First-principles data

Zr5P2S4 (No. 166) by r²SCAN+rVV10 → elastic constant (C11) 161 GPa, elastic constant (C12) 60.5 GPa, elastic constant (C13) 38.9 GPa, elastic constant (C33) 100 GPa, elastic constant (C44) 28.9 GPa, elastic constant (C14) 7.6 GPa
La3IrAu2 (C2/m) by r2SCAN meta-GGA → volume 28.6 Å³/atom
BaSrRu2O6 (I-42m), Sb substituting for Ru, 1 in 6 by DFT (PBEsol) → density of states within about 0.4 eV of the Fermi level 0.516 states/eV per atom, spin polarisation near the Fermi level -10.37 %, net spin moment of the cell 6.355 μB, largest spin moment on one atom 0.941 μB
Ca5Ag3/O-terminated diamond(001) metal-semiconductor junction by r²SCAN with HSE06 band edges (remark: this method failed its lab check) → electron barrier 3.74 eV, hole barrier 1.56 eV
HfZr2IrAu2In3 (No. 38) by r2SCAN meta-GGA → colour CIELAB (L*) 78, colour CIELAB (a*) 0.00, colour CIELAB (b*) 8, colour CIELAB (C*) 8
BaCaAg2AsP (No. 12) by PET-MAD-S 1.6 (machine-learned potential) → shear modulus (Hill average) 32.91 GPa, Young's modulus (Hill average) 82.62 GPa, highest zone-centre vibration of the computed cell 258.9 cm⁻¹, energy of mixing from BaCaAg2As2 and BaCaAg2P2 in the P-3m1 structure 1.769 meV/atom, Poisson's ratio (Hill average) 0.255, longitudinal speed of sound in a polycrystal 4.182 km/s
FeCo8Ir2 (No. 12) by r2SCAN meta-GGA → plasma frequency 4.56 eV, rms Fermi velocity 3.48 ×10⁵ m/s, resistivity times mean free path 9.92 ×10⁻¹⁶ Ω m², lowest plasma frequency 4.17 eV, highest plasma frequency 4.92 eV, resistivity times mean free path along best axis 7.59 ×10⁻¹⁶ Ω m²
CsK2Cu3As2 (No. 166) by r²SCAN+rVV10 shifted to the HSE06 gap → refractive index at long wavelengths 2.63, electronic permittivity 6.93, refractive index at 589 nm 3.20, birefringence at long wavelengths 0.127, birefringence at 589 nm 0.446, onset of direct absorption at 1 per μm 1.95 eV
Y2FeIr4Ge3 (P-4m2), neutral Fe vacancy, Fe-rich by r2SCAN meta-GGA → unrelaxed formation energy 1.21 eV, change of net moment 4 μB
Mg2ZnAl2 (No. 15) by r2SCAN meta-GGA → formation energy 0.03 eV/atom
C10H6Cl4CuF2N2 (No. 2) by r²SCAN+rVV10 → volume 13.0 Å³/atom
Hf3Cu2AgS8 (R-3m) by MS-B86bl → density of states within about 0.4 eV of the Fermi level 0.299 states/eV per atom
TaMoN (P4/nmm), at 1.5 GPa by DFT (PBEsol) → density of states within about 0.2 eV of the Fermi level 0.264 states/eV per atom
InAlPAs (R3m) by DFT (PBEsol) → lowest optical phonon at the zone centre (negative if imaginary) 59.79 cm⁻¹, mean lattice thermal conductivity at 300 K 31.30 W/(m K), lattice thermal conductivity across the c axis at 300 K 33.59 W/(m K), lattice thermal conductivity along the c axis at 300 K 26.71 W/(m K), mean lattice thermal conductivity at 300 K with a single isotope of each element 31.39 W/(m K)
θ-dinickel silicide by r2SCAN meta-GGA → plasma frequency 5.53 eV, rms Fermi velocity 4.68 ×10⁵ m/s, resistivity times mean free path 8.19 ×10⁻¹⁶ Ω m², lowest plasma frequency 4.66 eV, highest plasma frequency 5.92 eV, resistivity times mean free path along best axis 7.45 ×10⁻¹⁶ Ω m² [measured: Ni2Si (Pnma): plasma energy 2.4 eV (optical)]
MnAuO3(1 0 0) surface (No. 11), 4.4 Å thick layer by r2SCAN meta-GGA (remark: not the ground state) → surface electron affinity 5.26 eV
Ge4SSe2Te (R3m) by r²SCAN-L → formation energy -0.15 eV/atom
SrLaY2S4 (P2/m) by r2SCAN meta-GGA → states at the Fermi level per eV per atom of its element (Sr 4d) 0.31, states at the Fermi level per eV per atom of its element (La 5d) 0.82, states at the Fermi level per eV per atom of its element (La 4f) 0.21, states at the Fermi level per eV per atom of its element (Y 4d) 0.75, states at the Fermi level per eV per atom of its element (S 3p) 0.062
MoMnInC (P-3m1) by r2SCAN meta-GGA → colour CIELAB (L*) 77, colour CIELAB (a*) -1, colour CIELAB (b*) 6, colour CIELAB (C*) 6
Pd2AgAl (No. 123) by r2SCAN meta-GGA → volume 15.1 Å³/atom
LaGaN (R-3m) by r2SCAN meta-GGA → quadrupole coupling size (Ga) 10.1 MHz, highest NQR line (Ga) 5.06 MHz, field gradient Vzz (N) 3.24 ×10²¹ V/m², field gradient's asymmetry (N) 0.00, quadrupole coupling size (N) 1.60 MHz, highest NQR line (N) 1.20 MHz
strontium lutetium oxide (No. 63), at T = 300 K by r2SCAN meta-GGA → frequency below which heat is carried in 100 nm grains (50%) 96 cm-1, frequency below which heat is carried in 100 nm grains (90%) 188 cm-1
CdIn2GeAs4 (No. 121) by r2SCAN meta-GGA → shear modulus 30 GPa, Young's modulus 76.5 GPa
Ba2Au5Al5 (Amm2) by r2SCAN meta-GGA → elastic constant (C44) 40.7 GPa, elastic constant (C55) 45.3 GPa, elastic constant (C66) 39.1 GPa